formula; space group; system; theory; remark; result
hafnium niobium carbide Hf2NbC3; Immm, No. 71; -; r²SCAN; -; "G 208 GPa; modulus of elasticity in tension 495 GPa; Poisson's ratio (μ) 0.19; density 11.2 g cm⁻³; incompressibility K 269 GPa; A^U 0.03"
palladium ditelluride; Pnnm, No. 58; -; r2SCAN+rVV10; -; maximum ρλ over the transport axes 23.7 ×10⁻¹⁶ Ω m²
o-hafnium dioxide; Pca21, No. 29; W_Hf; r²SCAN; some electrons of W_Hf(-4) may be the host's own; metastable ε(5-/4-) − E_v 4.99 eV
Tl3(SO4)F; P-43m; -; r²SCAN; -; ΔH_f -1.46 eV per atom